Simulation summary

At the r²SCAN level, CaNiZn (C2/m, No. 12) shows an interband ε2 (0.5 eV) of 62, an interband ε2 (0.75 eV) of 51, an interband ε2 (1 eV) of 23, an interband ε2 (1.25 eV) of 17, an interband ε2 (1.5 eV) of 14 and an interband ε2 (2 eV) of 11.
According to r²SCAN, Ba4Rh2Ag5 (P2/m) has an interband ε2 (3 eV) of 9.3 and an interband ε2 (5 eV) of 3.7.
At the r²SCAN level, Hf2RhCu (P4/mmm) shows an interband ε2 (0.5 eV) of 52, an interband ε2 (0.75 eV) of 42, an interband ε2 (1 eV) of 34, an interband ε2 (1.25 eV) of 23, an interband ε2 (1.5 eV) of 20 and an interband ε2 (2 eV) of 13.
At the r²SCAN level, TaNb2VN (P4/mmm, No. 123) shows an interband ε2 (0.5 eV) of 50, an interband ε2 (0.75 eV) of 52, an interband ε2 (1 eV) of 49, an interband ε2 (1.25 eV) of 39, an interband ε2 (1.5 eV) of 29 and an interband ε2 (2 eV) of 27.
At the r²SCAN level, Mg2IrPt (P4/mmm) shows an interband ε2 (3 eV) of 8.2 and an interband ε2 (5 eV) of 6.0.
According to r²SCAN, Sc5ZrRu6 (Immm, No. 71) has an interband ε2 (0.5 eV) of 38, an interband ε2 (0.75 eV) of 16, an interband ε2 (1 eV) of 5.8, an interband ε2 (1.25 eV) of 3.5, an interband ε2 (1.5 eV) of 6.7 and an interband ε2 (2 eV) of 11.
According to r²SCAN, CuPd2Te2 (Ibam, No. 72) has an interband ε2 (3 eV) of 11 and an interband ε2 (5 eV) of 6.3.
According to r²SCAN, Sc2MgP2 (P4/mbm) has an interband ε2 (0.5 eV) of 25, an interband ε2 (0.75 eV) of 17, an interband ε2 (1 eV) of 12, an interband ε2 (1.25 eV) of 15, an interband ε2 (1.5 eV) of 21 and an interband ε2 (2 eV) of 20.